crystal, space group, theory, per-atom electron population of the occupied Y(4d) states, DOS-weighted average of E − EF over occupied Y 4d states [eV], per-atom electron population of the occupied Zn(3d) states, DOS-weighted average of E − EF over occupied Zn 3d states [eV]
YMgZn4, P6/mmm, DFT-r2SCAN, 2.8, -1.77, 10, -7.42